[DFT-r2SCAN] orthorhombic CuBiS2 [No. 36]: crystallographic density Dx = 6.26 g cm⁻³, energy above the convex hull of competing phases = 17 meV/atom, cohesive energy (E_coh) = 3.36 eV atom⁻¹; vs measured: CuBiS2 (emplectite, Pnma): density = 6.429 g/cm³ (calculated from X-ray cell)
[DFT-HSE06] hexagonal CuS [No. 194]: calculated band gap Eg = 0.0 eV